Computed values

PBEsol on HSE06 bands + spin-orbit coupling run on 2H-molybdenum(IV) telluride (P6₃/mmc), positive charge carriers (holes) finished: carrier drift mobility in the a direction at 300 K = 140 cm2/V·s, c-axis drift mobility (300 K) = 40 cm2/V·s
PBEsol on HSE06 bands + spin-orbit coupling run on Zr₃GeO₈ (I4̄2m), positive charge carriers (holes) (remark: The power factor isn't converged with the carriers' mesh of wavevectors) finished: drift mobility at 300 K = 6.5 cm2/V·s, weighted mobility (T = 300 K) = 41 cm2/V·s, diffusion constant at 300 K = 0.17 cm²/s, momentum relaxation time at 300 K = 9.4 fs, percentage of resistivity due to acoustic-phonon scattering, rounded to the nearest 5 percent = 10, 300 K effective mass for conductivity calculations = 2.5 mₑ
PBEsol on HSE06 bands run on alpha-rhombohedral elemental boron, positive charge carriers (holes) (remark: Along at least one direction, the mobility isn't converged; The power factor isn't converged with the carriers' mesh of wavevectors) finished: carrier drift mobility in the a direction at 300 K = 9900 cm2/V·s, c-axis drift mobility (300 K) = 1100 cm2/V·s